DFT results

crystal  space group  case  theory  remark  result
rhombohedral Zn₂KBSe₃Cl₂  R32  -  r2SCAN  -  lowest optical-branch frequency at the BZ center (negative for an imaginary mode) -38.00 cm⁻¹; average ε∞ 4.084; polarization-averaged long-wavelength refractive index 2.021; refractive index difference ne − no -0.345
C18H16ClN3O2  P-1  -  r2SCAN+rVV10 shifted to the HSE06 gap  -  E_onset (direct absorption, α = 1/μm) 3.93 eV; calculated onset–gap separation (E_onset − E_gap) 0.06 eV; E_onset (direct absorption, α = 10/μm) 4.15 eV; coefficient of direct absorption for 589 nm light 0.00 per μm; photovoltaic efficiency limit of a 0.5 μm film from direct optical transitions 0.1 %
orthorhombic MgBaO₂  Cmcm  -  r2SCAN  -  energy above hull (E_hull) 72 meV per atom; crystal binding energy relative to isolated atoms 5.15 eV/atom; crystal density 5.11 g/cm3
Ra3P4  Fdd2  -  r2SCAN+rVV10  -  ⟨q_Bader⟩(Ra) 1.36 e; ⟨q_Bader⟩(P) -1.02 e
Ba3Pd4Ag2  C2/m  -  r2SCAN  -  stiffness coefficient c11 75.0 GPa; stiffness coefficient c12 30.7 GPa; stiffness coefficient c13 37.7 GPa; stiffness coefficient c22 103 GPa; stiffness coefficient c23 44.4 GPa; stiffness coefficient c33 83.0 GPa
tetragonal InPd₆Sc  P4/mmm  -  r2SCAN  -  bulk modulus B0 160 GPa
NaInSe2  R-3m  electrons  HSE06 + SOC  -  (PF/τ)_max (300 K) 8.3 ×10¹⁰ W/(m K² s); (PF/τ)_max (600 K) 25 ×10¹⁰ W/(m K² s); (PF/τ)_max (900 K) 46 ×10¹⁰ W/(m K² s)
CaMgAg2Al2  P-3m1  -  r2SCAN  -  real part of the dielectric function at 633 nm -8.2; ε2 at 633 nm 15
trigonal Ca₂AsI  P3m1  +2.25% shear strain between [0001] and [1-100]  r2SCAN  -  ⟨dNN⟩ 2.977 Å; minimum distance from I to its nearest neighbors 3.149 Å; longest center-to-vertex distance in the I coordination polyhedron 3.298 Å
monoclinic VCrMgLiO₄  P2/m  -  r2SCAN+U  -  maximum local magnetic moment 2.41 μ_B; saturation magnetisation μ_0M_s 0.00 T; lowest energy among non-FM spin configurations, referenced to FM -147.8 meV per magnetic atom
Rb4KAg3F12  I4/mmm  -  r2SCAN  -  valence-band separation Ev1 − Ev2 within the VBM spin channel 0.00 eV
cubic Sr₃SbBr₃  I4₁32  -  r2SCAN+rVV10  -  modulus of rigidity 12 GPa; Young's modulus E 29 GPa
tetragonal Cd₂Cs₃F₇  I4/mmm  -  r2SCAN  -  first-order pressure coefficient of the electronic gap 33.2 meV/GPa; calculated change in band gap per unit volumetric strain -1.54 eV; calculated V(∂Eg^dir/∂V) -4.96 eV; bulk modulus under hydrostatic loading 46.4 GPa
tetragonal Ag₂KPS₄  I4̄2m  free holes  HSE06 + SOC  -  Seebeck coefficient α for a doping density of 1e+18/cm³ at 300 K 419 μV/K; Seebeck coefficient α for a doping density of 1e+19/cm³ at 300 K 228 μV/K; Seebeck coefficient α for a doping density of 1e+20/cm³ at 300 K 80 μV/K; Seebeck coefficient α for a doping density of 1e+21/cm³ at 300 K 56 μV/K
monoclinic Cs₂IF₇  C2/c  -  r2SCAN  -  ⟨q_Bader⟩(Cs) 0.94 e; ⟨q_Bader⟩(I) 3.09 e; ⟨q_Bader⟩(F) -0.71 e
AgNb3Se6  P63/mcm  -  r2SCAN  -  ⟨q_Bader⟩(Ag) 0.47 e; ⟨q_Bader⟩(Nb) 1.49 e; ⟨q_Bader⟩(Se) -0.82 e
tetragonal ThSiS  I4/mmm  free holes  r2SCAN + SOC  The undoped crystal's own electrons and holes change the coefficient by 10 μV/K or more up to 10²¹ per cm³ at 300 K, up to 10²¹ at 600 K and up to 10²¹ at 900 K, and the second set's often at heavier doping and lower temperature too. Those values hang on the overlap, and on giving electrons and holes the same relaxation time. r2SCAN can close a real gap. HSE06 gives these bands no gap  (PF/τ)_max (600 K) 92 ×10¹⁰ W/(m K² s)
orthorhombic FeAsO₄  Pmn2₁  -  r2SCAN+U  -  electron density-of-states effective mass 21 mₑ; effective density of states for electrons at T = 300 K 2.5e+21 cm^-3; spacing of the two lowest conduction bands in the spin channel of the CBM 0.00 eV; hole effective mass mp* 2.8 mₑ; hole DOS effective mass 3.9 mₑ; valence-band effective DOS at 300 K 1.9e+20 cm^-3
orthorhombic HfMnMgS₄  Imma  -  r2SCAN  -  average QTAIM atomic volume of Mg 6.6 Å3; average QTAIM atomic volume of Mn 11.5 Å3; average QTAIM atomic volume of Hf 12.3 Å3; average QTAIM atomic volume of S 29.8 Å3
rhombohedral GaRbI₂  R3̄m  -  r2SCAN+rVV10  -  VB1–VB2 splitting 0.87 eV
rhombohedral InMn₃Cs₂F₁₂  R3̄m  -  r2SCAN+U  -  N_3d(EF) of Mn in states/(eV·Mn atom) 0.058; N_5s(EF) of In in states/(eV·In atom) 0.00; N_5p(EF) of In in states/(eV·In atom) 0.00; N_2p(EF) of F in states/(eV·F atom) 0.007
rhombohedral WAl₃Sc₃O₁₂  R3  neutral Vac_{Al} center, 38-atom cell  HSE06  -  calculated largest energy gap near the Fermi level 2.990 eV; calculated HOMO-LUMO gap 2.990 eV; cell spin magnetic moment 1 μ_B; maximum local spin moment 0.695 μ_B
Y2Co2Al  Cmmm  -  r2SCAN  -  average QTAIM atomic volume of Y 16.3 Å3; average QTAIM atomic volume of Co 19.7 Å3; average QTAIM atomic volume of Al 27.5 Å3
orthorhombic SnCuCo₂Ge  Pmma  -  r2SCAN  -  total ms (with SOC) 1.09 μB per formula unit